Computed values

The point defect La(Hf) in 1T-HfS2 (in the growth that favours it most) was studied in r2SCAN+rVV10 with HSE06 band edges (remark: further charges may be stable), where its ΔHf (EF = E_VBM + Eg/2) equals 1.81 eV.
Within r2SCAN with HSE06 band edges, the point defect v(Cu) in SnCu4P10 (space group R3m, rhombohedral) (site 9b at 0.16 0.84 0.21, in the growth that favours it most) is found to have a ΔHf (EF = E_VBM + Eg/2) of 0.90 eV.
The point defect Sr(Ag) in AgNa3O2 (space group Ibam, orthorhombic) (in the growth that favours it most) was studied in r2SCAN with HSE06 band edges, where its ΔHf (EF = E_VBM + Eg/2) equals 2.20 eV.
Within r2SCAN with HSE06 band edges, the point defect N(Ge) in Al2GeSe (space group I-42d, tetragonal) (in the growth that favours it most) is found to have a ΔHf (EF = E_VBM + Eg/2) of 2.41 eV.